Simulation summary

[r2SCAN+rVV10] As1 Hg1 Sb1 Sn3 [P2₁/m]: shortest Sn–As bond length = 2.82 Å, shortest Hg–Sn bond length = 2.92 Å, shortest Hg–Sb bond length = 2.95 Å
[r2SCAN+U] Cs2 F6 Li1 W1 [Pmmn]: shortest Li–F bond length = 1.94 Å, shortest W–F bond length = 2.06 Å, shortest Cs–F bond length = 2.95 Å